DFT results

Task: estimate the PBEsol+DMFT result for NbWMoFe (space group Imm2, #44).
Answer: coefficient of the T-linear term in the electronic heat capacity 26.372 mJ/(mol K²)

Q: What does r2SCAN+rVV10 give for Cu2Br3 (space group Imm2, #44)?
A: The energy above the ground-state hull is 22 meV/atom, the atomisation energy per atom is 2.93 eV per atom, the DOS at the Fermi level is 0.99 per eV per atom, the Sommerfeld constant without mass enhancement is 11.65 mJ/(mol K²) and the volumetric mass density is 4.99 g/cc.

Task: estimate the PBEsol+DMFT result for Hf3VN4 (space group P-6m2, #187).
Answer: coefficient of the T-linear term in the electronic heat capacity 15.920 mJ/(mol K²)

Q: What does r2SCAN, harmonic give for Hf19C12Te5 (space group P-62m, #189)?
A: The ratio of the frequencies just above and just below the lowest phonon gap in r2SCAN (1 for a gapless spectrum) is 2.18, the zero-point energy (r2SCAN) is 51.3 meV/atom and the phonon entropy at 298 K calculated with r2SCAN is 972 J/(mol K).

Q: What does PBEsol+DMFT give for Fe6BSi2 (space group P-62m, #189)?
A: The coefficient of the T-linear term in the electronic heat capacity is 221.04 mJ/(mol K²).

Q: What does r²SCAN give for Cu2HgSiSe2S2 (space group Fmm2, #42)?
A: The S_vib(50 K) is 48.0 J/(mol K), the S_vib(100 K) is 112.0 J/(mol K), the S_vib(200 K) is 212.8 J/(mol K), the S_vib(298 K) is 283.2 J/(mol K), the S_vib(600 K) is 416.0 J/(mol K) and the S_vib(1000 K) is 516.0 J/(mol K).

Q: What does r²SCAN give for Mn4GeS8 (space group R-3m, #166)?
A: The energy above the ground-state hull is 79 meV/atom, the atomisation energy per atom is 3.83 eV per atom, the DOS at the Fermi level is 0.39 per eV per atom, the Sommerfeld constant without mass enhancement is 12.0 mJ/(mol K²) and the volumetric mass density is 3.67 g/cc.

Q: What does r²SCAN give for Hf3Mn2Ag (space group P4/mmm, #123)?
A: The energy above the ground-state hull is 132 meV/atom, the atomisation energy per atom is 4.75 eV per atom, the DOS at the Fermi level is 0.58 per eV per atom, the Sommerfeld constant without mass enhancement is 8.22 mJ/(mol K²), the volumetric mass density is 12.27 g/cc and the E_form (SOC) is -0.025 eV per atom.

Task: estimate the r2SCAN+rVV10 result for NaI (space group Fm-3m, #225).
Answer: CV at 50 K 28.2 J/(mol K), CV at 100 K 41.8 J/(mol K), CV at 200 K 47.6 J/(mol K), CV at 298 K 48.8 J/(mol K), CV at 600 K 49.6 J/(mol K) and CV at 1000 K 49.8 J/(mol K)
In the lab, NaI (Fm-3m) shows a heat capacity of 54.4 J/(mol K) (289 to 372 K).

Q: What does PBEsol+DMFT give for the (001) surface plane of Co8Au (space group I4/mmm, #139) (3.5 Å film)?
A: The coefficient of the T-linear term in the electronic heat capacity is 475.29 mJ/(mol K²).

Q: What does r²SCAN give for Co2NiGe (space group P4/mmm, #123)?
A: The energy above the ground-state hull is 57 meV/atom, the atomisation energy per atom is 4.57 eV per atom, the DOS at the Fermi level is 0.34 per eV per atom, the Sommerfeld constant without mass enhancement is 3.24 mJ/(mol K²) and the volumetric mass density is 9.08 g/cc.

Q: What does PBEsol+DMFT give for CuIrBr6 (space group C2/m, #12)?
A: The coefficient of the T-linear term in the electronic heat capacity is 18.536 mJ/(mol K²).

Q: What does r2SCAN+rVV10 give for BaAu2Bi2 (space group I4/mmm, #139)?
A: The energy above the ground-state hull is 34 meV/atom, the atomisation energy per atom is 3.53 eV per atom, the DOS at the Fermi level is 0.49 per eV per atom, the Sommerfeld constant without mass enhancement is 5.75 mJ/(mol K²), the volumetric mass density is 11.06 g/cc and the E_form (SOC) is -0.520 eV per atom.

Task: estimate the PET-OMat, harmonic, on a structure that the potential relaxed and DFT didn't result for Zr2CrAg (space group P4/nmm, #129).
Answer: MLIP ratio of the top to the bottom of the first phonon gap (1 if gapless) 1, vibrational zero-point energy calculated with a machine learning force field 28.2 meV/atom and vibrational entropy at 298 K from a machine-learning potential 141.6 J/(mol K)

Task: estimate the r2SCAN, harmonic result for pyrochlore La2Ir2O7.
Answer: ratio of the frequencies just above and just below the lowest phonon gap in r2SCAN (1 for a gapless spectrum) 1, zero-point energy (r2SCAN) 60.9 meV/atom and phonon entropy at 298 K calculated with r2SCAN 236 J/(mol K)

Task: estimate the r²SCAN result for Ti5Ga2P2 (space group Cmce, #64).
Answer: energy above the ground-state hull 88 meV/atom, atomisation energy per atom 4.85 eV per atom, DOS at the Fermi level 0.81 per eV per atom, Sommerfeld constant without mass enhancement 17.19 mJ/(mol K²) and volumetric mass density 5.26 g/cc

Q: What does PBEsol+DMFT give for ZrTiRh (space group P4/nmm, #129)?
A: The coefficient of the T-linear term in the electronic heat capacity is 5.424 mJ/(mol K²).

Q: What does r²SCAN give for ScRhZn2 (space group I4/mmm)?
A: The energy above the ground-state hull is 58 meV/atom, the atomisation energy per atom is 3.72 eV per atom, the DOS at the Fermi level is 0.30 per eV per atom, the Sommerfeld constant without mass enhancement is 2.84 mJ/(mol K²) and the volumetric mass density is 7.63 g/cc.

Task: estimate the r²SCAN result for ScZr2Ag6 (space group R-3m, #166).
Answer: energy above the ground-state hull 84 meV/atom, atomisation energy per atom 3.70 eV per atom, DOS at the Fermi level 0.79 per eV per atom, Sommerfeld constant without mass enhancement 16.83 mJ/(mol K²) and volumetric mass density 8.59 g/cc

Q: What does r²SCAN give for Ti5Rh (space group Cmmm, #65)?
A: The energy above the ground-state hull is 62 meV/atom, the atomisation energy per atom is 5.08 eV per atom, the DOS at the Fermi level is 0.86 per eV per atom, the Sommerfeld constant without mass enhancement is 12.18 mJ/(mol K²) and the volumetric mass density is 5.83 g/cc.

Task: estimate the PBEsol+DMFT result for the (100) surface plane of LaPtRhGe2 (space group P4/nmm, #129) (4.3 Å film).
Answer: coefficient of the T-linear term in the electronic heat capacity 11.810 mJ/(mol K²)

Q: What does r2SCAN, quasi-harmonic to first order, at constant pressure, with the electrons' part, if any give for FeSi-type OsSi (space group P213)?
A: The constant-pressure heat capacity Cp at 300 K computed with the r2SCAN functional is 43.2 J/(mol K).

Task: estimate the r²SCAN result for NaVSe2F2 (space group P21, #4).
Answer: energy above the ground-state hull 195 meV/atom, atomisation energy per atom 3.94 eV per atom, DOS at the Fermi level 0.38 per eV per atom, Sommerfeld constant without mass enhancement 5.34 mJ/(mol K²) and volumetric mass density 3.77 g/cc

Task: estimate the PBEsol+DMFT result for La2IrRhAu (space group Pm, #6).
Answer: coefficient of the T-linear term in the electronic heat capacity 6.985 mJ/(mol K²)

Task: estimate the r2SCAN+rVV10 result for Zn2P2S6 (space group C2/m, #12).
Answer: CV at 50 K 54 J/(mol K), CV at 100 K 120 J/(mol K), CV at 200 K 186 J/(mol K), CV at 298 K 214 J/(mol K), CV at 600 K 239 J/(mol K) and CV at 1000 K 245 J/(mol K)

Task: estimate the r²SCAN result for CuAl2.
Answer: volume change relative to the constituent elements -0.159 %, formation energy relative to the pure elements -46.2 kJ/mol, signed distance to the convex hull of competing phases (negative if stable) 0.33 kJ/mol, Young's modulus 115 GPa, modulus of hydrostatic compression 114 GPa and elastic shear modulus 43 GPa

Q: What does r²SCAN give for Ta4ZnC2As (space group P-6m2, #187)?
A: The energy above the ground-state hull is 74 meV/atom, the atomisation energy per atom is 6.95 eV per atom, the DOS at the Fermi level is 0.35 per eV per atom, the Sommerfeld constant without mass enhancement is 6.56 mJ/(mol K²), the volumetric mass density is 12.97 g/cc and the E_form (SOC) is -0.529 eV per atom.

Q: What does PBEsol+DMFT give for Pd2AgCu2In (space group P-6m2, #187) (on the lattice of Ni2AgCu2In)?
A: The coefficient of the T-linear term in the electronic heat capacity is 4.230 mJ/(mol K²).

Q: What does PBEsol+DMFT give for Hf2Fe2Zn (space group Immm, #71)?
A: The coefficient of the T-linear term in the electronic heat capacity is 13.385 mJ/(mol K²).

Q: What does r²SCAN give for Sc6CP3 (space group P21/c)?
A: The energy above the ground-state hull is 66 meV/atom, the atomisation energy per atom is 5.37 eV per atom, the DOS at the Fermi level is 0.63 per eV per atom, the Sommerfeld constant without mass enhancement is 14.9 mJ/(mol K²) and the volumetric mass density is 3.43 g/cc.

Task: estimate the r²SCAN result for Sr3Zn3In (space group C2/m, #12).
Answer: energy above the ground-state hull 32 meV/atom, atomisation energy per atom 2.04 eV per atom, DOS at the Fermi level 0.63 per eV per atom, Sommerfeld constant without mass enhancement 10.36 mJ/(mol K²) and volumetric mass density 4.63 g/cc

Q: What does PBEsol+DMFT give for W3MoN4 (space group P-6m2, #187)?
A: The coefficient of the T-linear term in the electronic heat capacity is 10.160 mJ/(mol K²).